Calculated properties

orthorhombic PtNiTa [Ama2, orthorhombic] by r2SCAN meta-GGA → abs. cross section per particle volume (small sphere in water, 400–700 nm) 6.5 μm²/μm³, abs. cross section per particle volume (small sphere in water, 700–1350 nm) 3.6 μm²/μm³
BiPt2Te3 [P-3m1] by r2SCAN+rVV10 → abs. cross section per particle volume (small sphere in water, 400–700 nm) 15 μm²/μm³, abs. cross section per particle volume (small sphere in water, 700–1350 nm) 4.9 μm²/μm³
monoclinic Ag3Pd2La2 [C2/m, monoclinic] by r2SCAN meta-GGA → abs. cross section per particle volume (small sphere in water, 400–700 nm) 20 μm²/μm³, abs. cross section per particle volume (small sphere in water, 700–1350 nm) 6.6 μm²/μm³
Sc5Pt2Sb [I4/mcm] by r2SCAN meta-GGA → abs. cross section per particle volume (small sphere in water, 400–700 nm) 17 μm²/μm³, abs. cross section per particle volume (small sphere in water, 700–1350 nm) 6.2 μm²/μm³
orthorhombic Ba2GeN2 [Cmce, orthorhombic] by r2SCAN meta-GGA → abs. cross section per particle volume (small sphere in water, 400–700 nm) 8.1 μm²/μm³, abs. cross section per particle volume (small sphere in water, 700–1350 nm) 5.5 μm²/μm³
hexagonal GaAuPt3Ba [P-6m2, hexagonal] by r2SCAN meta-GGA → abs. cross section per particle volume (small sphere in water, 400–700 nm) 20 μm²/μm³, abs. cross section per particle volume (small sphere in water, 700–1350 nm) 4.8 μm²/μm³
tetragonal SnZn2Ti [P4/mmm, tetragonal] by r2SCAN meta-GGA → abs. cross section per particle volume (small sphere in water, 400–700 nm) 11 μm²/μm³, abs. cross section per particle volume (small sphere in water, 700–1350 nm) 5.4 μm²/μm³
La2Pd3PtSn2 [P3m1] by r2SCAN meta-GGA → abs. cross section per particle volume (small sphere in water, 400–700 nm) 20 μm²/μm³, abs. cross section per particle volume (small sphere in water, 700–1350 nm) 9.7 μm²/μm³
rhombohedral Ni12BaB6 [R-3m, rhombohedral] by r2SCAN meta-GGA → abs. cross section per particle volume (small sphere in water, 400–700 nm) 19 μm²/μm³, abs. cross section per particle volume (small sphere in water, 700–1350 nm) 5.3 μm²/μm³
orthorhombic GaIn3Sr4 [Pmm2, orthorhombic] by r2SCAN meta-GGA → abs. cross section per particle volume (small sphere in water, 400–700 nm) 30 μm²/μm³, abs. cross section per particle volume (small sphere in water, 700–1350 nm) 6.0 μm²/μm³
monoclinic Ga3Pd2Y2 [C2/m, monoclinic] by r2SCAN meta-GGA → abs. cross section per particle volume (small sphere in water, 400–700 nm) 22 μm²/μm³, abs. cross section per particle volume (small sphere in water, 700–1350 nm) 4.8 μm²/μm³
orthorhombic Pd2ZrHf [Pmc21, orthorhombic] by r2SCAN meta-GGA → abs. cross section per particle volume (small sphere in water, 400–700 nm) 18 μm²/μm³, abs. cross section per particle volume (small sphere in water, 700–1350 nm) 5.4 μm²/μm³
cubic RuMnNbGe [F-43m, cubic] by r2SCAN meta-GGA → abs. cross section per particle volume (small sphere in water, 400–700 nm) 5.2 μm²/μm³, abs. cross section per particle volume (small sphere in water, 700–1350 nm) 0.67 μm²/μm³
hexagonal Sn (tin) [P6/mmm, hexagonal] by r2SCAN meta-GGA → abs. cross section per particle volume (small sphere in water, 400–700 nm) 4.1 μm²/μm³, abs. cross section per particle volume (small sphere in water, 700–1350 nm) 2.0 μm²/μm³
Mg2Pd6Cu [P42/mnm] by r2SCAN meta-GGA → abs. cross section per particle volume (small sphere in water, 400–700 nm) 19 μm²/μm³, abs. cross section per particle volume (small sphere in water, 700–1350 nm) 4.9 μm²/μm³
Pd2GaTe3 [P-3m1] by r2SCAN+rVV10 → abs. cross section per particle volume (small sphere in water, 400–700 nm) 16 μm²/μm³, abs. cross section per particle volume (small sphere in water, 700–1350 nm) 3.1 μm²/μm³
rhombohedral Zn12Cu5Sc2 [R-3m, rhombohedral] by r2SCAN meta-GGA → abs. cross section per particle volume (small sphere in water, 400–700 nm) 19 μm²/μm³, abs. cross section per particle volume (small sphere in water, 700–1350 nm) 3.6 μm²/μm³
orthorhombic AlGeTe3 [Cmc21, orthorhombic] by r2SCAN+rVV10 → abs. cross section per particle volume (small sphere in water, 400–700 nm) 6.1 μm²/μm³, abs. cross section per particle volume (small sphere in water, 700–1350 nm) 5.6 μm²/μm³
rhombohedral Ir9Y2La [R-3m, rhombohedral] by r2SCAN meta-GGA → abs. cross section per particle volume (small sphere in water, 400–700 nm) 11 μm²/μm³, abs. cross section per particle volume (small sphere in water, 700–1350 nm) 3.0 μm²/μm³
orthorhombic RhYGe3 [Pmn21, orthorhombic] by r2SCAN meta-GGA → abs. cross section per particle volume (small sphere in water, 400–700 nm) 14 μm²/μm³, abs. cross section per particle volume (small sphere in water, 700–1350 nm) 4.3 μm²/μm³
orthorhombic GaAu2Cu4 [Cmmm, orthorhombic] by r2SCAN meta-GGA → abs. cross section per particle volume (small sphere in water, 400–700 nm) 21 μm²/μm³, abs. cross section per particle volume (small sphere in water, 700–1350 nm) 2.7 μm²/μm³
orthorhombic Ru5WTi6 [Immm, orthorhombic] by r2SCAN meta-GGA → abs. cross section per particle volume (small sphere in water, 400–700 nm) 7.8 μm²/μm³, abs. cross section per particle volume (small sphere in water, 700–1350 nm) 3.9 μm²/μm³
cubic SnRuCoZr [F-43m, cubic] by r2SCAN meta-GGA → abs. cross section per particle volume (small sphere in water, 400–700 nm) 7.0 μm²/μm³, abs. cross section per particle volume (small sphere in water, 700–1350 nm) 4.4 μm²/μm³
RhPtZn4Si2 [P-6m2] by r2SCAN meta-GGA → abs. cross section per particle volume (small sphere in water, 400–700 nm) 11 μm²/μm³, abs. cross section per particle volume (small sphere in water, 700–1350 nm) 6.2 μm²/μm³
tetragonal Mn4WNb5 [P4/mmm, tetragonal] by r2SCAN meta-GGA → abs. cross section per particle volume (small sphere in water, 400–700 nm) 8.1 μm²/μm³, abs. cross section per particle volume (small sphere in water, 700–1350 nm) 2.8 μm²/μm³
tetragonal PdRh4Sr2Sb3 [P-4m2, tetragonal] by r2SCAN meta-GGA → abs. cross section per particle volume (small sphere in water, 400–700 nm) 23 μm²/μm³, abs. cross section per particle volume (small sphere in water, 700–1350 nm) 6.8 μm²/μm³
monoclinic Ga2Zn2Au3 [C2/m, monoclinic] by r2SCAN meta-GGA → abs. cross section per particle volume (small sphere in water, 400–700 nm) 13 μm²/μm³, abs. cross section per particle volume (small sphere in water, 700–1350 nm) 2.8 μm²/μm³
WRh2Zn2 [Cmmm] by r2SCAN meta-GGA → abs. cross section per particle volume (small sphere in water, 400–700 nm) 11 μm²/μm³, abs. cross section per particle volume (small sphere in water, 700–1350 nm) 3.9 μm²/μm³
monoclinic AgCuCa2 [P21/m, monoclinic] by r2SCAN meta-GGA → abs. cross section per particle volume (small sphere in water, 400–700 nm) 40 μm²/μm³, abs. cross section per particle volume (small sphere in water, 700–1350 nm) 6.1 μm²/μm³
rhombohedral SnGa2Au4Sr [R-3m, rhombohedral] by r2SCAN meta-GGA → abs. cross section per particle volume (small sphere in water, 400–700 nm) 10 μm²/μm³, abs. cross section per particle volume (small sphere in water, 700–1350 nm) 2.5 μm²/μm³
cubic AlNiFeTa [F-43m, cubic] by r2SCAN meta-GGA → abs. cross section per particle volume (small sphere in water, 400–700 nm) 8.9 μm²/μm³, abs. cross section per particle volume (small sphere in water, 700–1350 nm) 3.0 μm²/μm³
tetragonal Zn2Cu2Ca [I4/mmm, tetragonal] by r2SCAN meta-GGA → abs. cross section per particle volume (small sphere in water, 400–700 nm) 29 μm²/μm³, abs. cross section per particle volume (small sphere in water, 700–1350 nm) 2.6 μm²/μm³